Calculated properties

Compound & Symmetry & System & Method & Remark & Result \\
\hline
MgCd7Te8 (magnesium cadmium telluride) & F-43m & Sn_Cd & the study of a defect in HSE06 (with r²SCAN+rVV10's lattice and size correction) & - & HSE06 donor ionization energy 0.68 eV; HSE06 energy separation between the deepest defect level and the nearest band edge 0.74 eV \\
CsLaPo2 & R-3m & - & r²SCAN+rVV10 shifted to the HSE06 gap & - & long-wavelength refractive index 2.54; electronic dielectric constant 6.46; refractive index n (λ = 589 nm) 2.93; birefringence Δn at long wavelengths 0.138; birefringence at 589 nm 0.283; direct absorption onset at α = 1 μm⁻¹ 2.50 eV \\
Ni2GeSi & P2_1/m & - & r2SCAN meta-GGA & - & shear modulus G 79.0 GPa; elastic modulus 204 GPa; Poisson ratio (ν) 0.29; mass per unit volume 7.18 g/cm3; bulk modulus −V(∂P/∂V) 161 GPa; universal anisotropy index A^U 1.6 \\
IrSbSe4 & C2/m & - & HSE06 hybrid DFT & - & calculated band gap 1.0 eV \\
Y-Sc-Rh compound Y2ScRh3 & Cmmm & - & r2SCAN meta-GGA & - & yttrium 4d density of states at the Fermi energy per eV per yttrium atom 0.27; scandium 3d density of states at the Fermi energy per eV per scandium atom 0.29; rhodium 4d density of states at the Fermi energy per eV per rhodium atom 0.35 \\
K2CuAuCl2Br4 & I4/mmm & - & PBEsol+DMFT & - & calculated band gap 1.8 eV \\
amorphous Al0.6Zr0.4O1.7 deposited on InAlAs2 & - & - & r²SCAN with hybrid band edges & a learned potential made the glass; this method failed its lab check & conduction band discontinuity ΔE_c (positive if higher in the insulator) 1.869 eV; valence band discontinuity ΔE_v (positive if higher in the semiconductor) 3.407 eV \\
BaSrTa2O7 (barium strontium tantalum oxide) & Immm & at 600 K & r2SCAN meta-GGA & - & wavenumber below which vibrational modes carry 50% of the heat current 82 1/cm; wavenumber below which vibrational modes carry 90% of the heat current 340 1/cm \\
Co-Ni-Al compound CoNi12Al3 & P4/mmm & - & r2SCAN meta-GGA & - & mean Bader effective charge Q_B of Co 0.25 e; mean Bader effective charge Q_B of Ni -0.53 e; mean Bader effective charge Q_B of Al 2.05 e \\
NaAlTe2 (sodium aluminum telluride) & I4/mcm & - & r2SCAN meta-GGA & - & mass per unit volume 4.30 g/cm3; decomposition energy ΔE_d (compound minus competing phases) 12 meV atom⁻¹; E_coh 3.13 eV atom⁻¹ \\
NaLi2BiCl6 & R3 & - & HSE06 hybrid DFT & - & mean atomic volume 24 Å³/atom \\
HfZrO4 & Pc & F on O's site next to a vacancy of Zr, an ordered alloy & r2SCAN meta-GGA & F_O–v_Zr can rearrange into a lower defect & metastable transition level ε(2-/1-) measured from the VBM 0.95 eV; metastable transition level ε(3-/2-) measured from the VBM 0.73 eV \\
LaFe4Cm3O12 & Pm & - & HSE06 hybrid DFT & - & calculated band gap 3.6 eV \\
Ni2CoO2(BO3) ludwigite & - & - & r²SCAN+U & - & depth of the opposite-spin VBM below the overall VBM 0.43 eV; opposite-spin conduction band edge above the CBM 0.15 eV \\
amorphous O-Hf (33.3 at.% Hf, balance O) & - & Al_Hf, mean over sites & HSE06 hybrid DFT & this method failed its lab check; a learned potential made the glass; the carrier often lies away from the defect & transition level ε(1-/0) measured from the VBM 1.07 eV; transition level ε(1-/0) measured down from the CBM 4.55 eV \\
Ni-Pt-Cu compound NiPt5Cu4 & P4/mmm & - & r2SCAN meta-GGA & - & volume dependence of the magnetic moment, ∂ln m/∂ln V 0.19; bulk modulus −V(∂P/∂V) 216 GPa \\